Simulation summary

ScAl$_{2}$ (P6/mmm); GGA-PBEsol; resistivity times mean free path, ρλ (in the basal plane) 22.55 10⁻¹⁶ Ω m²; resistivity times mean free path, ρλ (along c) 10.10 10⁻¹⁶ Ω m²
PdGa$_{2}$ (I4/mcm); GGA-PBEsol; resistivity times mean free path, ρλ (in the basal plane) 9.286 10⁻¹⁶ Ω m²; resistivity times mean free path, ρλ (along c) 11.71 10⁻¹⁶ Ω m²